First-principles data

compound	space group	system	theory	remark	result
Sr4LaMn5O13	Pm	-	r²SCAN+U	-	hole mass (along [101]) 1.1 m_e; hole mass (along b) 5.6 m_e
HfSn2O6	Cm	-	PBEsol	-	calculated band gap 1.96 eV
SrIrPdGe2	I-4m2	-	r²SCAN	-	states at the Fermi level per eV per atom of its element (Sr 4d) 0.38; states at the Fermi level per eV per atom of its element (Ir 5d) 0.91; states at the Fermi level per eV per atom of its element (Pd 4d) 0.47; states at the Fermi level per eV per atom of its element (Ge 4s) 0.037; states at the Fermi level per eV per atom of its element (Ge 4p) 0.41
CaPdIn2	Cmcm	-	r²SCAN	-	resistivity at 300 K 16.0 μΩ cm
Ba3(AsO4)2 (barium arsenate)	R-3m	-	r²SCAN	-	highest polar longitudinal frequency 890 cm-1
BaPd8P4	I4/m	-	r²SCAN	-	mean Bader charge (Ba) 1.41 e; mean Bader charge (Pd) -0.11 e; mean Bader charge (P) -0.13 e
ordered AlAs0.4P0.6	R3m	-	SCAN+rVV10	-	volume 21.3 Å³ per atom
SrLaAuIn	F-43m	lanthanum-site barium (BaLa), 1/8 substitution	PBEsol	-	density of states within about 0.4 eV of the Fermi level 0.671 states/eV per atom
two-layer pseudowollastonite (calcium metasilicate)	-	-	r²SCAN0	-	calculated band gap 7.70 eV
C12H8FN3	P-1	-	r²SCAN+rVV10	-	mean Bader charge (C) 0.25 e; mean Bader charge (H) 0.09 e; mean Bader charge (N) -0.98 e; mean Bader charge (F) -0.69 e
SnHg3S4	P-43m	-	PBEsol	doubtful	static permittivity 19.3
CsPdO6Br	P312	constrained to the CsPdO6I lattice	MS2	-	calculated band gap 1.76 eV